Sb10Se3 in R-3m, neutral antimony vacancy (site 2 of 5), supercell of 52 atoms, under antimony-rich conditions; r2SCAN+D3(BJ); E_f 1.56 eV
A15 Nb3Ir; SCAN; longitudinal wave velocity vl 5.80 km/s; transverse sound velocity vt 3.10 km/s; Debye characteristic temperature 398 K [observed: Debye temperature = 377 K (A15)]
NaLiIrF6 in P-31c; r²SCAN; V/N 12.6 Å3/atom
Ti5Pd4P4 in I4/m; r²SCAN; plasma frequency 2.49 eV; Fermi-surface rms average of vF 2.41 ×10⁵ m/s; ρλ 20.6 ×10⁻¹⁶ Ω m²; lowest Drude plasma frequency 2.38 eV; highest plasma frequency ωp in any direction 2.55 eV; resistivity × MFP along the best axis 20.1 ×10⁻¹⁶ Ω m²
Na2PbGeSe4 in Cm, +1.5% (010) biaxial strain; GGA-PBEsol; minimum optical phonon frequency ω_min at the Γ point (imaginary modes negative) 24.51 cm^-1
CaPtAs in I41md; r²SCAN; elastic stiffness C11 126 GPa; elastic stiffness C12 56.2 GPa; elastic stiffness C13 82.2 GPa; elastic stiffness C33 198 GPa; elastic stiffness C44 31.2 GPa; elastic stiffness C66 33.6 GPa
Ca2Pd2Al in Immm; r²SCAN; V/N 21.8 Å3/atom
LaVN2 in P3121; DFT-LDA; electronic DOS in a window of about ±0.4 eV centered on the Fermi energy 0.571 states/eV per atom
indium(III) chloride in Immm, at 2 GPa; DFT-LDA; calculated bandgap 2.05 eV
Am3NbO7 in P-1; r²SCAN; E above hull 0.0 meV atom⁻¹; atomisation energy per atom 6.24 eV atom⁻¹; ρ_calc 9.93 g/cm3; energy of formation including the spin-orbit interaction -3.260 eV atom⁻¹
ScBiTe3, neutral scandium vacancy in a sheet, cell size N_atoms = 35; r2SCAN+D3(BJ)-ATM (remark: doubtful); ionization potential (IP) 5.98 eV
Nd2NiMnO6 double perovskite; r2SCAN+U; onset of opposite-spin states below the top of the valence band 0.51 eV; opposite-spin conduction band edge above the CBM 0.96 eV